First-principles data

| Crystal | Symmetry | Functional | Calculated monolayer bandgap Eg [eV] |
|---|---|---|---|
| CsC3N3Se3 | C2/c | HSE | 2.45 |